DFT results

formula	space group	method	result
YCuZnGa2	I-4m2, No. 119	r2SCAN	bulk resistivity times mean free path along the axis where the product is largest 14.1 ×10⁻¹⁶ Ω m²
MgRhGa	P-62m, No. 189	r2SCAN	bulk resistivity times mean free path along the axis where the product is largest 13.4 ×10⁻¹⁶ Ω m²
HfTi2SnC	P4/mmm	r2SCAN	bulk resistivity times mean free path along the axis where the product is largest 59.2 ×10⁻¹⁶ Ω m²
MnPd5Cu4	P4/mmm	r2SCAN	bulk resistivity times mean free path along the axis where the product is largest 15.6 ×10⁻¹⁶ Ω m²
Y2NiGa7	P4mm, No. 99	r2SCAN	bulk resistivity times mean free path along the axis where the product is largest 46.4 ×10⁻¹⁶ Ω m²
Cu5ZnGa2	I4/mmm, No. 139	r2SCAN	bulk resistivity times mean free path along the axis where the product is largest 10.7 ×10⁻¹⁶ Ω m²
Co3AlSi5	C2/c	r2SCAN	bulk resistivity times mean free path along the axis where the product is largest 13.1 ×10⁻¹⁶ Ω m²
MnZn6	R-3m, No. 166	r2SCAN	bulk resistivity times mean free path along the axis where the product is largest 30.3 ×10⁻¹⁶ Ω m²
Y3Rh	Cmcm, No. 63	r2SCAN	bulk resistivity times mean free path along the axis where the product is largest 34.3 ×10⁻¹⁶ Ω m²; spin polarization of the current 9 %
RhP	Pnma, No. 62	r2SCAN	bulk resistivity times mean free path along the axis where the product is largest 30.7 ×10⁻¹⁶ Ω m²
Pd2Au8In	C2/m, No. 12	r2SCAN	bulk resistivity times mean free path along the axis where the product is largest 10.9 ×10⁻¹⁶ Ω m²
BaRuSb2	Cmcm, No. 63	r2SCAN+rVV10	bulk resistivity times mean free path along the axis where the product is largest 27.5 ×10⁻¹⁶ Ω m²
NiPd4Zn	P4/mmm	r2SCAN	bulk resistivity times mean free path along the axis where the product is largest 15.5 ×10⁻¹⁶ Ω m²
Ni3Si	I4/mmm, No. 139	r2SCAN	bulk resistivity times mean free path along the axis where the product is largest 10.8 ×10⁻¹⁶ Ω m²; spin polarization of the current 41 %
Gd2YMg3AgAu2	Amm2, No. 38	r2SCAN	bulk resistivity times mean free path along the axis where the product is largest 31.7 ×10⁻¹⁶ Ω m²
ThOsSi3	I4mm, No. 107	r2SCAN	bulk resistivity times mean free path along the axis where the product is largest 26.1 ×10⁻¹⁶ Ω m²